Simulation summary

Crystal; Functional; Spin magnetic moment of Ti [Bohr magnetons]
eta-carbide-type Ti4Ni2O; revPBE+D3; 0.12